Computed values

Task: estimate the linear response in r2SCAN result for Y3CS (space group C2) (spin-orbit: if heavy).
Answer: EPC constant λ (r2SCAN, SOC-corrected where applicable) 0.27